WC gives NaAg4Br5 (#12) a unit-cell volume of 465.0 Å³ and a number of formula units Z of 2.